| crystal | space group | functional | remark | result |
|---|---|---|---|---|
| CaAl2O4 (monocalcium aluminate) | Cmcm, #63 | MACE-MPA-0 (machine-learned potential) | - | Voigt–Reuss–Hill shear modulus 107.9 GPa; Young's modulus (Voigt–Reuss–Hill average) 269.9 GPa; polycrystalline Poisson's ratio ν (Hill average) 0.251; polycrystalline longitudinal sound velocity 9.212 km/s; polycrystalline transverse sound velocity 5.311 km/s; Debye temperature (elastic) 820.4 K |
| PdSe2Ti6 | P-62m, #189 | PET-OMat-S (machine-learned potential) | - | Voigt–Reuss–Hill shear modulus 60.60 GPa; Young's modulus (Voigt–Reuss–Hill average) 157.4 GPa; elastic stiffness coefficient c11 216.2 GPa; elastic stiffness coefficient c12 103.5 GPa; elastic stiffness coefficient c13 85.74 GPa; elastic stiffness coefficient c33 196.5 GPa |
| ordered Ge0.5Sn0.5Se0.375S0.125Te0.5 | Pm, #6 | PET-OMAD-S (machine-learned potential) | - | Voigt–Reuss–Hill shear modulus 20.03 GPa; Young's modulus (Voigt–Reuss–Hill average) 51.53 GPa; ω_max(Γ) of the simulation cell 193.8 1/cm; enthalpy of mixing ΔH_mix from the R3m end members GeSnSTe and GeSnSeTe 1.805 meV atom⁻¹; polycrystalline Poisson's ratio ν (Hill average) 0.286; polycrystalline longitudinal sound velocity 3.293 km/s |
| TiNb3C2N2 | I4/mmm | PET-MAD-S 1.6 (machine-learned potential) | - | Voigt–Reuss–Hill shear modulus 138.9 GPa; Young's modulus (Voigt–Reuss–Hill average) 354.1 GPa; elastic stiffness coefficient c11 560.7 GPa; elastic stiffness coefficient c12 104.8 GPa; elastic stiffness coefficient c13 113.5 GPa; elastic stiffness coefficient c33 566.8 GPa |
| Li2RaSe4Si | I-42m, #121 | PET-MAD-S 1.6 (machine-learned potential) | - | Voigt–Reuss–Hill shear modulus 16.36 GPa; Young's modulus (Voigt–Reuss–Hill average) 43.35 GPa; elastic stiffness coefficient c11 59.88 GPa; elastic stiffness coefficient c12 31.21 GPa; elastic stiffness coefficient c13 32.87 GPa; elastic stiffness coefficient c33 57.50 GPa |
| BiCuTe2 | I-42d, #122 | SevenNet-0 (machine-learned potential) | - | Voigt–Reuss–Hill shear modulus 3.93 GPa; Young's modulus (Voigt–Reuss–Hill average) 11.41 GPa; elastic stiffness coefficient c11 46.09 GPa; elastic stiffness coefficient c12 38.97 GPa; elastic stiffness coefficient c13 34.75 GPa; elastic stiffness coefficient c33 39.19 GPa |
| AgAlCCl4O | P-1, #2 | MACE-MPA-0+D3(BJ) (machine-learned potential) | - | Voigt–Reuss–Hill shear modulus 3.48 GPa; Young's modulus (Voigt–Reuss–Hill average) 8.78 GPa; ω_max(Γ) of the simulation cell 2111 1/cm; polycrystalline Poisson's ratio ν (Hill average) 0.260 |
| Al2GaPt | Cmcm, #63 | SevenNet-l3i5 (machine-learned potential) | - | Voigt–Reuss–Hill shear modulus 13.41 GPa; Young's modulus (Voigt–Reuss–Hill average) 38.63 GPa; polycrystalline Poisson's ratio ν (Hill average) 0.440; polycrystalline longitudinal sound velocity 3.981 km/s; polycrystalline transverse sound velocity 1.301 km/s; Debye temperature (elastic) 172.5 K |
| PtS6SnZr | P3m1, #156 | PET-OMAD-S+D3(BJ) (machine-learned potential) | doubtful: it relaxed to a cell whose proportions differ from the given one's by over 8% | Voigt–Reuss–Hill shear modulus 33.24 GPa; Young's modulus (Voigt–Reuss–Hill average) 83.36 GPa; elastic stiffness coefficient c11 151.9 GPa; elastic stiffness coefficient c12 45.35 GPa; elastic stiffness coefficient c13 29.40 GPa; elastic stiffness coefficient c33 57.88 GPa |
| Ge4Pb7Si | P3m1, #156 | PET-OMat-S (machine-learned potential) | - | Voigt–Reuss–Hill shear modulus 7.55 GPa; Young's modulus (Voigt–Reuss–Hill average) 21.09 GPa; elastic stiffness coefficient c11 40.73 GPa; elastic stiffness coefficient c12 25.41 GPa; elastic stiffness coefficient c13 29.71 GPa; elastic stiffness coefficient c33 64.83 GPa |
| LaYMn2Fe2P4 | C222 | MACE-MPA-0 (machine-learned potential) | - | Voigt–Reuss–Hill shear modulus 68.11 GPa; Young's modulus (Voigt–Reuss–Hill average) 173.7 GPa; polycrystalline Poisson's ratio ν (Hill average) 0.275; polycrystalline longitudinal sound velocity 5.850 km/s; polycrystalline transverse sound velocity 3.258 km/s; Debye temperature (elastic) 439.6 K |
| Ag5Ge | C2/m, #12 | PET-MAD-S 1.6 (machine-learned potential) | - | Voigt–Reuss–Hill shear modulus 18.21 GPa; Young's modulus (Voigt–Reuss–Hill average) 51.03 GPa; polycrystalline Poisson's ratio ν (Hill average) 0.401; polycrystalline longitudinal sound velocity 3.373 km/s; polycrystalline transverse sound velocity 1.369 km/s; Debye temperature (elastic) 178.0 K |
| Cu4Sn | R-3m, #166 | PET-OMat-S (machine-learned potential) | - | Voigt–Reuss–Hill shear modulus 8.62 GPa; Young's modulus (Voigt–Reuss–Hill average) 25.10 GPa; elastic stiffness coefficient c11 103.1 GPa; elastic stiffness coefficient c12 99.92 GPa; elastic stiffness coefficient c13 71.73 GPa; elastic stiffness coefficient c33 150.1 GPa |
| Mg2Hg2S3Te | R3m | r2SCAN meta-GGA | - | Voigt–Reuss–Hill shear modulus 16.07 GPa; Young's modulus (Voigt–Reuss–Hill average) 43.68 GPa; elastic stiffness coefficient c11 79.69 GPa; elastic stiffness coefficient c12 40.36 GPa; elastic stiffness coefficient c13 34.86 GPa; elastic stiffness coefficient c33 84.64 GPa |
| ordered Cs0.5Rb0.5LiHgS2 | Cmm2, #35 | DFT (PBEsol) | - | Voigt–Reuss–Hill shear modulus 9.84 GPa; Young's modulus (Voigt–Reuss–Hill average) 25.51 GPa; polycrystalline Poisson's ratio ν (Hill average) 0.297; polycrystalline longitudinal sound velocity 2.642 km/s; polycrystalline transverse sound velocity 1.420 km/s |
| Ba5Bi2OSe | P4/mmm, #123 | MACE-MPA-0 (machine-learned potential) | - | Voigt–Reuss–Hill shear modulus 17.32 GPa; Young's modulus (Voigt–Reuss–Hill average) 43.50 GPa; elastic stiffness coefficient c11 56.45 GPa; elastic stiffness coefficient c12 17.73 GPa; elastic stiffness coefficient c13 16.02 GPa; elastic stiffness coefficient c33 55.16 GPa |